## HfV2 [I4/mmm]
SevenNet-l3i5 (machine-learned potential) results
unit cell volume (6 atoms): 98.18 Å³

## Ga2SbAs [Ima2]
DFT-PBEsol results
unit cell volume: 865.3 Å³
number of formula units Z: 8
volume per atom: 27.04 Å³